Ba$_2$Pd$_2$Cu (space group Immm) by r2SCAN meta-GGA → partial DOS of Ba 5d states at E$_F$ per eV and Ba atom 0.44, partial DOS of Pd 4d states at E$_F$ per eV and Pd atom 0.12, partial DOS of Cu 3d states at E$_F$ per eV and Cu atom 0.069
RbLuTe2 (space group R-3m) by GGA-PBEsol → formation energy -1.31 eV atom⁻¹
YIr$_2$GeSi (space group P4/nmm) by r2SCAN meta-GGA → Fermi-level DOS including spin-orbit effects 0.44 per eV per atom
CaMg$_4$Pd$_{15}$ (space group P4/mmm) by r2SCAN meta-GGA → calcium electric field gradient (V$_{zz}$) -0.10 ×10²¹ V/m², EFG asymmetry (Ca) 0.00, unsigned quadrupole coupling constant (QCC) of Ca 0.099 MHz, position of the highest-frequency peak in the calcium NQR spectrum 0.021 MHz
Ba2PtIrN2 (space group Pmmm) by r2SCAN meta-GGA → formation energy -0.72 eV atom⁻¹
MgTa2(P2O7)3 (space group P21/c) by r2SCAN meta-GGA → average atomic basin volume of magnesium from Bader analysis 4.6 Å3, average atomic basin volume of tantalum from Bader analysis 8.9 Å3, average atomic basin volume of phosphorus from Bader analysis 2.8 Å3, average atomic basin volume of oxygen from Bader analysis 16.6 Å3
La$_2$Ir$_2$Ag (space group Immm) by r2SCAN meta-GGA → formation energy -0.60 eV atom⁻¹
Ca$_2$Al$_2$O$_5$ (space group Fmmm), holes in the valence band by r2SCAN + SOC → largest ratio of power factor to scattering time at 300 K 8.0 ×10¹⁰ W/(m K² s), largest ratio of power factor to scattering time at 600 K 15 ×10¹⁰ W/(m K² s), largest ratio of power factor to scattering time at 900 K 22 ×10¹⁰ W/(m K² s)